Simulation summary

When iridium boride (IrB2) (Pmmn) is calculated with LDA, the unit cell volume (Z = 2) is 55.24 Å³.

When Ga5Lu3O12 garnet is calculated with r2SCAN, the unit-cell volume (Z = 8) is 1803 Å³ and the volume per atom is 11.27 Å³.